Computed values

PbCdSe$_{2}$ (R$\bar{3}$m) by LDA (remark: without LO-TO splitting) → ω$_{max}$(Γ) 156 1/cm
NaRhO$_{2}$ (R$\bar{3}$m) by MACE-MPA-0 (machine-learned potential) (remark: without LO-TO splitting) → ω$_{max}$(Γ) 560 1/cm
CuAl$_{3}$ (R$\bar{3}$m) by PET-OMAD-S (machine-learned potential) (remark: without LO-TO splitting) → ω$_{max}$(Γ) 322 1/cm
ZrMoN (P3m1) by MACE-MPA-0 (machine-learned potential) (remark: without LO-TO splitting) → ω$_{max}$(Γ) 367 1/cm
NaMgAs (P4/nmm) by PBEsol (remark: without LO-TO splitting) → ω$_{max}$(Γ) 310 1/cm
IrCu (P-6m2) by PET-OMAD-S (machine-learned potential) (remark: without LO-TO splitting) → ω$_{max}$(Γ) 246 1/cm
KNaAl2Se4 (C2) by r²SCAN+rVV10 (remark: without LO-TO splitting) → ω$_{max}$(Γ) 428 1/cm
β-sodium azide, (0001) plane strained biaxially by +1.6% by PBEsol (remark: without LO-TO splitting) → ω$_{max}$(Γ) 2240 1/cm
K$_{2}$Hg$_{6}$S$_{7}$ (P$\bar{4}$2$_{1}$m) by r2SCAN (remark: without LO-TO splitting) → ω$_{max}$(Γ) 356 1/cm
Cs$_{2}$TeI$_{2}$Cl$_{4}$ (C2/m) by r²SCAN+rVV10 (remark: without LO-TO splitting) → ω$_{max}$(Γ) 259 1/cm
YCuOS (Pmm2) by MACE-MPA-0 (machine-learned potential) (remark: without LO-TO splitting) → ω$_{max}$(Γ) 411 1/cm
AuCuAl (F$\bar{4}$3m) by LDA (remark: without LO-TO splitting) → ω$_{max}$(Γ) 253 1/cm
Ni3Pb2O2 (R-3m) by PBEsol (remark: without LO-TO splitting) → ω$_{max}$(Γ) 519 1/cm
KReO4 (I41/a) by r2SCAN (remark: without LO-TO splitting) → ω$_{max}$(Γ) 998 1/cm
PtRu5 (P-3m1) by MACE-MPA-0 (machine-learned potential) (remark: without LO-TO splitting) → ω$_{max}$(Γ) 204 1/cm
PbZnF6 (R-3) by r2SCAN (remark: without LO-TO splitting) → ω$_{max}$(Γ) 544 1/cm